First-principles data

[r2SCAN meta-GGA] Sr2Ag2In (space group C2/c): conventional cell volume (Z = 4) = 566.3 Å³
[r2SCAN meta-GGA] hcp Re (space group P63/mmc, #194): unit cell volume = 29.41 Å³, number of atoms in the cell = 2